First-principles data

monoclinic Ta₁₂BaS₁₆ [Cm] by r2SCAN meta-GGA → Ba 5d partial density of states at the Fermi level per eV per Ba atom 0.020, Ta 5d partial density of states at the Fermi level per eV per Ta atom 0.17, S 3p partial density of states at the Fermi level per eV per S atom 0.026
hexagonal Rh₆HfSiP₃ [P6̄] by r2SCAN meta-GGA → imaginary part of the interband dielectric function at 0.5 eV 61, imaginary part of the interband dielectric function at 0.75 eV 31, imaginary part of the interband dielectric function at 1 eV 26, imaginary part of the interband dielectric function at 1.25 eV 24, imaginary part of the interband dielectric function at 1.5 eV 20, imaginary part of the interband dielectric function at 2 eV 22
triclinic C₁₇H₁₆N₂S [P1̄] by r²SCAN+rVV10 → convex hull distance ΔE_hull 220 meV per atom, cohesive energy 5.00 eV atom⁻¹, theoretical density 1.34 g/cc
cubic YbKFr₂F₆ [Fm3̄m] by r2SCAN meta-GGA → local magnetic moment on Yb 0.96 Bohr magnetons
La3PdAu3 [Imm2] by r2SCAN meta-GGA → nearest-neighbour bond length d(Pd–Au) 2.67 Å, nearest-neighbour Au–Au distance 2.93 Å, nearest-neighbour bond length d(La–Pd) 2.96 Å, nearest-neighbour bond length d(La–Au) 3.09 Å
K4AuBrCl2 [P2/m] by r²SCAN+rVV10 shifted to the HSE06 gap → refractive index (589 nm, nearly ⊥ ab plane) 1.80, real part of the refractive index at 589 nm with the electric field 8° off the a axis 1.80, refractive index nb at 589 nm 1.84
CaPd3Au [Imma] by r2SCAN meta-GGA → average QTAIM atomic volume of Ca 13.4 Å3, average QTAIM atomic volume of Pd 18.8 Å3, average QTAIM atomic volume of Au 23.8 Å3
monoclinic Sn₄In₄Cd [Cm] by SevenNet-0 (machine-learned potential) → average volume per atom 27.6 Å³ per atom
KTlTeO3 [P-3] by r2SCAN meta-GGA → nearest-neighbour bond length d(Te–O) 1.86 Å, nearest-neighbour bond length d(K–O) 2.72 Å, nearest-neighbour bond length d(Tl–O) 2.83 Å
orthorhombic MnMgBaTe₃ [Cmcm] by r²SCAN+rVV10 → barium electric field gradient (Vzz) -1.95 ×10²¹ V/m², ηQ(Ba) 0.87, absolute value of the nuclear quadrupole coupling constant of barium 11.1 MHz, highest NQR transition frequency for Ba 6.24 MHz, magnesium electric field gradient (Vzz) 0.153 ×10²¹ V/m², ηQ(Mg) 0.10
orthorhombic SnIn₅Mg₆(123) surface [Immm], top layer SnIn5Mg6, then SnIn5Mg6 by r2SCAN meta-GGA → scalar surface stress ½ Tr f (positive if tensile) 1.1 N/m
monoclinic Rb₂Se₂O₇ [C2/c], neutral O vacancy, 8f site at (0.17, 0.48, 0.93), O-rich conditions by r2SCAN meta-GGA → ΔEf 0.60 eV
monoclinic Ga₅Y₄Ge₂ [P2/m] by r2SCAN meta-GGA → imaginary part of the interband dielectric function at 3 eV 15, imaginary part of the interband dielectric function at 5 eV 8.7
orthorhombic OsPa₂Si₂ [Immm] by r2SCAN meta-GGA → occupation n_3p per Si atom 2.5, silicon 3p band centre (filled states only, Fermi level at zero) -3.56 eV
Ca3Ni2Ge7 [Cmmm] by r2SCAN meta-GGA → imaginary part of the interband dielectric function at 3 eV 16, imaginary part of the interband dielectric function at 5 eV 7.1
trigonal Pb₅S₄Te [P3m1] by GGA-PBEsol (remark: without LO-TO splitting) → highest Γ-point phonon frequency 238 1/cm
cubic InIrZrMg [F4̄3m] by r2SCAN meta-GGA → C11 171 GPa, C12 125 GPa, C44 96.2 GPa
tetragonal W₂SnZrN₆ [P4/mmm] by r²SCAN+rVV10 → ΔEf -0.48 eV atom⁻¹
cubic PuAgCs₂Cl₆ [Fm3̄m] by r²SCAN+rVV10 shifted to the HSE06 gap → zero-frequency electronic refractive index 1.73, ε∞ 2.98, n(589 nm) 1.75, Abbe's number 36, lowest photon energy with direct absorption coefficient α_dir ≥ 1 μm⁻¹ 3.52 eV, computed blueshift of the absorption onset from the bandgap 0.38 eV
HfC in contact with Si(100) by r²SCAN with HSE06 band edges (remark: this method failed a lab check: a barrier's change between two nitrides or other such compounds on Si or Ge) → ΦBn 0.363 eV, ΦBp 0.756 eV
hexagonal AlPtHf [P6̄2c] by r2SCAN meta-GGA → (ρλ)_max (worst transport axis) 53.6 ×10⁻¹⁶ Ω m²
FrRbSe3S [Cm] by GGA-PBEsol → theoretical density 4.924 g/cc, avg. NN distance rNN 2.691 Å, length of lattice vector a 8.537 Å, unit-cell parameter b 4.405 Å, c lattice constant 10.48 Å, angle between the a and c axes of the conventional cell 98.92 °
orthorhombic Pd₄Sc₃Ge₄ [Immm] by r²SCAN+rVV10 → shear modulus 65 GPa, E 169 GPa
trigonal SnHf₂S₂Se₄ [P3m1], biaxially strained by +1.5% in the (0001) plane by rVV10 → average volume per atom 25.7 Å³ per atom
K2Mg(H2P2O7)2·2H2O [P-1] by r2SCAN meta-GGA → absolute value of the nuclear quadrupole coupling constant of magnesium 1.18 MHz, highest NQR transition frequency for Mg 0.317 MHz
tetragonal Ga₂Ni₉Te [P4/mmm] by r2SCAN meta-GGA → reflectance at 450 nm 57 %, reflectance at 550 nm 66 %, reflectance at 633 nm 68 %, reflectance at 650 nm 68 %
α-B₆O(0001)/rhombohedral Al₂O₃(011̄2) by r²SCAN+rVV10 → ideal work of separation (W_sep) 2.33 J/m², shortest film–substrate distance 1.46 Å, interface dipole 2.36 eV
orthorhombic In₆IrBa [Immm] by r²SCAN, with independent particles → 193 nm k value of the film 1.86, index of refraction of the film at 193 nm 0.73
orthorhombic InCa₄Si₃ [Pmm2] by r2SCAN meta-GGA → average volume per atom 25.6 Å³ per atom
tetragonal SnNi₆Ge [P4/mmm] by r2SCAN meta-GGA → imaginary part of the interband dielectric function at 3 eV 8.9, imaginary part of the interband dielectric function at 5 eV 8.8
monoclinic PbSiO₃ (lead metasilicate) [C2/c] by r²SCAN+rVV10 → ΔEf -2.35 eV atom⁻¹ [lab value: PbSiO3 (alamosite, P2/c): formation enthalpy -273.83 kcal/mol]
Sc3IrGa3Sn2 [P-62m] by r2SCAN meta-GGA → density of states at the Fermi level with spin-orbit coupling 0.27 per eV per atom